derived from HSE06, and from the study of self-trapping (r2SCAN+rVV10, with the carrier's self-interaction removed), with any spin-orbit correction run on Rb(HNO3)3(NO3) [R3] finished: computed conduction band minimum relative to the small hole polaron level, with any spin-orbit correction to E_g = 2.06 eV